La3RuIn intermetallic (space group P6_3/mmc, no. 194) was studied in r2SCAN, where its energy above hull equals 0.0 meV/atom, its cohesive energy equals 4.60 eV/atom, its states at Fermi level equals 0.49 per eV per atom, its unenhanced Sommerfeld coefficient equals 5.75 mJ/(mol K²) and its density equals 6.98 g/cm³.
Sc6Ga2C (scandium gallium carbide) (space group Fm-3m, no. 225) was studied in r2SCAN, where its energy above hull equals 33 meV/atom, its cohesive energy equals 4.75 eV/atom, its states at Fermi level equals 0.67 per eV per atom, its unenhanced Sommerfeld coefficient equals 14.22 mJ/(mol K²) and its density equals 4.01 g/cm³.
Sr2ZnRuO6 (space group P21/c) was studied in r2SCAN, where its energy above hull equals 10 meV/atom, its cohesive energy equals 4.91 eV/atom, its states at Fermi level equals 0.47 per eV per atom, its unenhanced Sommerfeld coefficient equals 11.1 mJ/(mol K²) and its density equals 5.94 g/cm³.
Zr6AsSe2 (space group Pnnm) was studied in r2SCAN, where its energy above hull equals 0.0 meV/atom, its cohesive energy equals 5.75 eV/atom, its states at Fermi level equals 0.71 per eV per atom, its unenhanced Sommerfeld coefficient equals 15.03 mJ/(mol K²) and its density equals 7.09 g/cm³.
Within r2SCAN, MgCr6P4 (space group P-6m2) is found to have an energy above hull of 14 meV/atom, a cohesive energy of 3.76 eV/atom, a states at Fermi level of 0.49 per eV per atom, an unenhanced Sommerfeld coefficient of 12.8 mJ/(mol K²) and a density of 5.01 g/cm³.
Within r2SCAN, Y6PtP2Se3 (space group C2/m, no. 12) is found to have an energy above hull of 37 meV/atom, a cohesive energy of 5.63 eV/atom, a states at Fermi level of 0.47 per eV per atom, an unenhanced Sommerfeld coefficient of 13.2 mJ/(mol K²), a density of 5.96 g/cm³ and a formation energy with spin-orbit coupling of -1.897 eV/atom.
Cu12AuGa3 intermetallic (space group P4/mmm, no. 123) was studied in r2SCAN, where its energy above hull equals 10 meV/atom, its cohesive energy equals 3.75 eV/atom, its states at Fermi level equals 0.27 per eV per atom, its unenhanced Sommerfeld coefficient equals 10.4 mJ/(mol K²), its density equals 9.80 g/cm³ and its formation energy with spin-orbit coupling equals -0.082 eV/atom.
Ti7Co6 intermetallic (space group R-3m, no. 166) was studied in r2SCAN, where its energy above hull equals 157 meV/atom, its cohesive energy equals 4.92 eV/atom, its states at Fermi level equals 0.79 per eV per atom, its unenhanced Sommerfeld coefficient equals 24.1 mJ/(mol K²) and its density equals 6.65 g/cm³.
Within r2SCAN, LaPd2Al intermetallic (space group P6_3/mmc, no. 194) is found to have an energy above hull of 0.0 meV/atom, a cohesive energy of 4.83 eV/atom, a states at Fermi level of 0.51 per eV per atom, an unenhanced Sommerfeld coefficient of 4.80 mJ/(mol K²) and a density of 7.55 g/cm³.
LaPt2O4 (lanthanum platinum oxide) (space group I4_1/a, no. 88) was studied in r2SCAN, where its energy above hull equals 0.0 meV/atom, its cohesive energy equals 5.59 eV/atom, its states at Fermi level equals 0.52 per eV per atom, its unenhanced Sommerfeld coefficient equals 8.61 mJ/(mol K²), its density equals 10.7 g/cm³ and its formation energy with spin-orbit coupling equals -1.796 eV/atom.
ZrMnPd14 (space group P4/mmm) was studied in r2SCAN, where its energy above hull equals 24 meV/atom, its cohesive energy equals 4.47 eV/atom, its states at Fermi level equals 0.85 per eV per atom, its unenhanced Sommerfeld coefficient equals 32.0 mJ/(mol K²) and its density equals 11.16 g/cm³.
AgPSe (space group Pnma, no. 62) was studied in r2SCAN, where its energy above hull equals 62 meV/atom, its cohesive energy equals 3.01 eV/atom, its states at Fermi level equals 0.14 per eV per atom, its unenhanced Sommerfeld coefficient equals 0.96 mJ/(mol K²) and its density equals 5.29 g/cm³.
SnBiAs2 (tin bismuth arsenide) (space group R-3m, no. 166) was studied in r2SCAN+rVV10, where its energy above hull equals 41 meV/atom, its cohesive energy equals 3.06 eV/atom, its states at Fermi level equals 0.43 per eV per atom, its unenhanced Sommerfeld coefficient equals 4.00 mJ/(mol K²), its density equals 7.95 g/cm³ and its formation energy with spin-orbit coupling equals 0.005 eV/atom.
Within r2SCAN, FePt2Cd intermetallic (space group P4/mmm, no. 123) is found to have an energy above hull of 0.0 meV/atom, a cohesive energy of 4.65 eV/atom, a states at Fermi level of 0.28 per eV per atom, an unenhanced Sommerfeld coefficient of 2.68 mJ/(mol K²), a density of 14.93 g/cm³ and a formation energy with spin-orbit coupling of -0.352 eV/atom.
Y4GaI5 (yttrium gallium iodide) (space group C2/m, no. 12) was studied in r2SCAN+rVV10, where its energy above hull equals 4 meV/atom, its cohesive energy equals 4.08 eV/atom, its states at Fermi level equals 0.45 per eV per atom, its unenhanced Sommerfeld coefficient equals 10.7 mJ/(mol K²), its density equals 5.25 g/cm³ and its formation energy with spin-orbit coupling equals -1.297 eV/atom.
SmRh3B (samarium rhodium boride) (space group Pm-3m, no. 221) was studied in r2SCAN, where its energy above hull equals 0.0 meV/atom, its states at Fermi level equals 0.57 per eV per atom, its unenhanced Sommerfeld coefficient equals 6.70 mJ/(mol K²), its density equals 10.5 g/cm³ and its net moment without 4f moments equals 0.58 μB per formula unit.
Ge2SbSe3 (space group P2_1/m, no. 11) was studied in r2SCAN+rVV10, where its energy above hull equals 93 meV/atom, its cohesive energy equals 3.32 eV/atom, its states at Fermi level equals 0.22 per eV per atom, its unenhanced Sommerfeld coefficient equals 3.06 mJ/(mol K²), its density equals 5.38 g/cm³ and its formation energy with spin-orbit coupling equals -0.147 eV/atom.
SrRh2Zn5 intermetallic (space group Immm, no. 71) was studied in r2SCAN, where its energy above hull equals 73 meV/atom, its cohesive energy equals 2.83 eV/atom, its states at Fermi level equals 0.36 per eV per atom, its unenhanced Sommerfeld coefficient equals 6.80 mJ/(mol K²) and its density equals 6.91 g/cm³.
Within r2SCAN+rVV10, LaSb2P (space group Pm, no. 6) is found to have an energy above hull of 61 meV/atom, a cohesive energy of 4.19 eV/atom, a states at Fermi level of 0.012 per eV per atom, an unenhanced Sommerfeld coefficient of 0.12 mJ/(mol K²), a density of 6.24 g/cm³ and a formation energy with spin-orbit coupling of -0.848 eV/atom.
Zr2NbAg (space group P4/mmm) was studied in r2SCAN, where its energy above hull equals 66 meV/atom, its cohesive energy equals 5.18 eV/atom, its states at Fermi level equals 0.97 per eV per atom, its unenhanced Sommerfeld coefficient equals 9.16 mJ/(mol K²) and its density equals 7.85 g/cm³.
Within r2SCAN, CaLa2RuC4 (calcium lanthanum ruthenium carbide) (space group C2/m, no. 12) is found to have an energy above hull of 76 meV/atom, a cohesive energy of 6.10 eV/atom, a states at Fermi level of 0.38 per eV per atom, an unenhanced Sommerfeld coefficient of 7.20 mJ/(mol K²) and a density of 5.72 g/cm³.
Within r2SCAN+rVV10, Dy4Sb3 (dysprosium antimonide) (space group I-43d, no. 220) (remark: 4f levels left out) is found to have an energy above hull of 36 meV/atom, a states at Fermi level of 0.91 per eV per atom, an unenhanced Sommerfeld coefficient of 15.05 mJ/(mol K²), a density of 8.91 g/cm³ and a formation energy with spin-orbit coupling of -1.197 eV/atom.
Pd3PtZn4 intermetallic (space group Pmmm, no. 47) was studied in r2SCAN, where its energy above hull equals 15 meV/atom, its cohesive energy equals 3.58 eV/atom, its states at Fermi level equals 0.28 per eV per atom, its unenhanced Sommerfeld coefficient equals 5.28 mJ/(mol K²), its density equals 11.52 g/cm³ and its formation energy with spin-orbit coupling equals -0.585 eV/atom.
Ti5In2Si2 (titanium indium silicide) (space group Cmce, no. 64) was studied in r2SCAN, where its energy above hull equals 96 meV/atom, its cohesive energy equals 4.66 eV/atom, its states at Fermi level equals 0.75 per eV per atom, its unenhanced Sommerfeld coefficient equals 15.93 mJ/(mol K²) and its density equals 5.54 g/cm³.